When CuCrF6 (space group R32, rhombohedral) is calculated with r2SCAN+U, the unit-cell volume (hexagonal axes, Z = 6) is 536.6 Å³. We ran hybrid DFT (HSE06) on Cd5S4Te (space group I-4m2, tetragonal) and found that its unit cell volume is 545.3 Å³, its number of formula units Z is 2 and its volume per atom is 27.26 Å³. We ran DFT-PBE on Mg5ZnSi2O10 (space group C2/m) and found that its cell volume V is 387.7 Å³ and its number of formula units Z is 2. When LuNi2B2C (space group I4/mmm, tetragonal) is calculated with DFT (r2SCAN), the volume of the conventional unit cell (Z = 2) is 124.8 Å³. We ran vdW-DF-C09 on TiIrRhCu (space group Pmmm, orthorhombic) and found that its unit cell volume (4 atoms) is 53.73 Å³. When SrSmNiO4 (space group Cmcm) is calculated with PBE+U, the unit-cell volume (Z = 4) is 358.4 Å³. When In3AlP2Sb2 (space group P3m1, trigonal) is calculated with MS-PBEl, the unit-cell volume (8 atoms) is 232.4 Å³. We ran DFT-PBEsol on Cs2PdS2 (space group Cmc2_1, orthorhombic) and found that its unit-cell volume is 578.7 Å³ and its number of formula units Z is 4. We ran Stillinger-Weber (force field) on zinc-blende CdSe (space group F-43m, cubic) and found that its volume of the unit cell is 221.4 Å³, its number of atoms in the cell is 8 and its volume per atom is 27.68 Å³. When Ca3La3CdPb (space group R-3m, rhombohedral) is calculated with DFT-PBEsol, the volume of the unit cell (hexagonal axes) is 750.3 Å³ and the number of atoms in the cell is 24. We ran r2SCAN+rVV10 on K2Cd2Te3 (space group P4_12_12, tetragonal) and found that its unit cell volume (28 atoms) is 985.9 Å³. We ran rev-vdW-DF2 on WO2 (space group R3m, rhombohedral) and found that its volume of the conventional unit cell (hexagonal axes) is 104.1 Å³ and its number of formula units Z is 3. When TiWAl2 (space group Pmmm) is calculated with MACE-MPA-0 (machine-learned potential), the volume of the unit cell (Z = 1) is 61.99 Å³ and the volume per atom is 15.50 Å³. When MgZn3SSe3 (space group P3m1, trigonal) is calculated with DFT (LDA), the cell volume V (8 atoms) is 174.1 Å³ and the volume per atom is 21.76 Å³. When Hf6Re2WPt3 (space group Cmmm) is calculated with BEEF-vdW, the unit cell volume is 435.3 Å³ and the number of atoms in the cell is 24. When TiSnTe (space group P4/nmm, tetragonal) is calculated with DFT-PBEsol, the unit cell volume is 130.2 Å³ and the number of atoms in the cell is 6. When InGaTe2 (space group P3m1) is calculated with r2SCAN+D3(BJ), the conventional cell volume is 396.5 Å³ and the number of formula units Z is 3. When GaSbO4 (space group P2_1/c, monoclinic) is calculated with AM05, the unit-cell volume is 131.5 Å³ and the number of atoms in the cell is 12. We ran HSE06+D3 on Hf3PtS8 (space group P-3m1, trigonal) and found that its conventional cell volume is 260.1 Å³ and its number of formula units Z is 1. When Ta5Mo (space group P4/mmm, tetragonal) is calculated with MACE-MPA-0 (machine-learned potential), the volume of the conventional unit cell (Z = 1) is 107.0 Å³. When Ir (space group Cmcm, orthorhombic) is calculated with MACE-MPA-0 (machine-learned potential), the unit cell volume is 57.77 Å³ and the number of atoms in the cell is 4. We ran DFT (LDA) on LaNiZn4 (space group P-6m2) and found that its conventional cell volume is 95.22 Å³ and its number of atoms in the cell is 6. When CaTiF6 (space group Fm-3m, cubic) is calculated with DFT-PBEsol, the unit-cell volume is 556.7 Å³, the number of formula units Z is 4 and the volume per atom is 17.40 Å³. When B2 CoAl is calculated with DFT (LDA), the unit cell volume (2 atoms) is 21.68 Å³. We ran PET-MAD-S 1.6 (machine-learned potential) on ordered Sc0.6Al0.4N (space group C2/m, monoclinic) and found that its cell volume V is 202.4 Å³ and its number of atoms in the cell is 20. We ran r2SCANh on Bi7AlTi16O44 (space group P1, triclinic) and found that its volume of the conventional unit cell (68 atoms) is 822.1 Å³ and its volume per atom is 12.09 Å³. We ran DFT-PBE on Ni9Al3C (space group P4/mmm, tetragonal) and found that its conventional cell volume is 144.8 Å³, its number of atoms in the cell is 13 and its volume per atom is 11.14 Å³. When Na3LiBrCl3 (space group Imm2, orthorhombic) is calculated with DFT-PBE, the unit cell volume (32 atoms) is 932.1 Å³. When Mn2VAl (space group Fm-3m) is calculated with DFT (r2SCAN), the unit cell volume (16 atoms) is 221.9 Å³. When SrMg2N2 (space group P-3m1, trigonal) is calculated with DFT (r2SCAN), the unit cell volume is 71.70 Å³ and the number of formula units Z is 1. When Er2DyCo3Al8 (space group Immm, orthorhombic) is calculated with DFT-PBE, the unit cell volume is 490.8 Å³ and the number of atoms in the cell is 28. When Sc4Al3Cu (space group Im-3m, cubic) is calculated with DFT (r2SCAN), the conventional cell volume (Z = 2) is 301.9 Å³ and the volume per atom is 18.87 Å³.